First-principles data

With r2SCAN, we obtain for Au5 Ga2 Sb2 (space group P-1) an energy above hull of 66 meV/atom, a cohesive energy of 3.16 eV/atom, a states at Fermi level of 0.35 per eV per atom, an unenhanced Sommerfeld coefficient of 7.38 mJ/(mol K²), a density of 12.27 g/cm³ and a formation energy with spin-orbit coupling of -0.061 eV/atom.
Calculations on SrMg6In2 (space group P4/mmm) with r2SCAN yield an energy above hull of 14 meV/atom, a cohesive energy of 2.07 eV/atom, a states at Fermi level of 0.38 per eV per atom, an unenhanced Sommerfeld coefficient of 8.01 mJ/(mol K²) and a density of 3.31 g/cm³.
Calculations on Pd5 Se8 Te1 (space group Cm) with r2SCAN yield an energy above hull of 103 meV/atom, a cohesive energy of 3.30 eV/atom, a states at Fermi level of 0.47 per eV per atom, an unenhanced Sommerfeld coefficient of 15.5 mJ/(mol K²), a density of 6.97 g/cm³ and a formation energy with spin-orbit coupling of -0.232 eV/atom.
With r2SCAN, we obtain for BaCaPd2P2 (space group P-3m1) an energy above hull of 29 meV/atom, a cohesive energy of 4.27 eV/atom, a states at Fermi level of 0.58 per eV per atom, an unenhanced Sommerfeld coefficient of 8.16 mJ/(mol K²) and a density of 5.68 g/cm³.
With r2SCAN+U, we obtain for Ca6 Fe1 Mn7 O24 Sr2 (space group Amm2) an energy above hull of 60 meV/atom, a states at Fermi level of 0.08 per eV per atom, an unenhanced Sommerfeld coefficient of 7.2 mJ/(mol K²) and a density of 4.86 g/cm³.
With r2SCAN+rVV10, we obtain for Ag1 Mn1 Sr1 Te3 (space group P21/m) an energy above hull of 76 meV/atom, a cohesive energy of 3.50 eV/atom, a states at Fermi level of 0.47 per eV per atom, an unenhanced Sommerfeld coefficient of 6.66 mJ/(mol K²), a density of 6.32 g/cm³ and a formation energy with spin-orbit coupling of -0.820 eV/atom.
Calculations on Au1 Ga1 Nb2 (space group P4/mmm) with r2SCAN yield an energy above hull of 74 meV/atom, a cohesive energy of 5.05 eV/atom, a states at Fermi level of 0.61 per eV per atom, an unenhanced Sommerfeld coefficient of 5.72 mJ/(mol K²), a density of 11.14 g/cm³ and a formation energy with spin-orbit coupling of -0.294 eV/atom.
With r2SCAN, we obtain for Al2 Ba1 La3 (space group Pmc21) an energy above hull of 94 meV/atom, a cohesive energy of 3.73 eV/atom, a states at Fermi level of 0.90 per eV per atom, an unenhanced Sommerfeld coefficient of 12.72 mJ/(mol K²) and a density of 5.17 g/cm³.
Calculations on Ge6 Ir7 Sc4 (space group Im-3m) with r2SCAN yield an energy above hull of 0.0 meV/atom, a cohesive energy of 6.18 eV/atom, a states at Fermi level of 0.38 per eV per atom, an unenhanced Sommerfeld coefficient of 15.3 mJ/(mol K²), a density of 12.05 g/cm³ and a formation energy with spin-orbit coupling of -0.911 eV/atom.
With r2SCAN, we obtain for Ca3 Ga1 In2 Mg3 (space group P-62m) an energy above hull of 0.0 meV/atom, a cohesive energy of 2.52 eV/atom, a states at Fermi level of 0.61 per eV per atom, an unenhanced Sommerfeld coefficient of 12.96 mJ/(mol K²) and a density of 3.45 g/cm³.
With r2SCAN+rVV10, we obtain for Cu2 Se5 Te2 (space group C2/m) an energy above hull of 99 meV/atom, a cohesive energy of 2.98 eV/atom, a states at Fermi level of 0.19 per eV per atom, an unenhanced Sommerfeld coefficient of 3.96 mJ/(mol K²), a density of 5.68 g/cm³ and a formation energy with spin-orbit coupling of -0.003 eV/atom.
Calculations on Ga1 In2 Mg5 (space group I4/mmm) with r2SCAN yield an energy above hull of 47 meV/atom, a cohesive energy of 2.12 eV/atom, a states at Fermi level of 0.33 per eV per atom, an unenhanced Sommerfeld coefficient of 6.24 mJ/(mol K²) and a density of 4.07 g/cm³.
With r2SCAN, we obtain for Fe3 Ni4 Rh1 (space group Pmma) an energy above hull of 62 meV/atom, a cohesive energy of 4.85 eV/atom, a states at Fermi level of 0.66 per eV per atom, an unenhanced Sommerfeld coefficient of 12.56 mJ/(mol K²) and a density of 9.09 g/cm³.
Calculations on C3 Ga3 Hf2 Nb4 (space group C2/c) with r2SCAN yield an energy above hull of 1 meV/atom, a cohesive energy of 6.52 eV/atom, a states at Fermi level of 0.29 per eV per atom, an unenhanced Sommerfeld coefficient of 8.2 mJ/(mol K²), a density of 9.03 g/cm³ and a formation energy with spin-orbit coupling of -0.707 eV/atom.
With r2SCAN+U, we obtain for Ba2 Ni3 O7 Y1 (space group Pmmm) an energy above hull of 56 meV/atom, a states at Fermi level of 0.07 per eV per atom, an unenhanced Sommerfeld coefficient of 2.1 mJ/(mol K²) and a density of 6.27 g/cm³.
With r2SCAN, we obtain for Ag3Au3Zn10 (space group P-62m) an energy above hull of 82 meV/atom, a cohesive energy of 2.16 eV/atom, a states at Fermi level of 0.18 per eV per atom, an unenhanced Sommerfeld coefficient of 6.9 mJ/(mol K²), a density of 10.16 g/cm³ and a formation energy with spin-orbit coupling of -0.068 eV/atom.